| Crystal | Symmetry | Functional | Cell volume [Å³] | Number of formula units Z |
|---|---|---|---|---|
| Ni7Sn4 | P-6m2 | DFT (PBE) | 163.8 | 1 |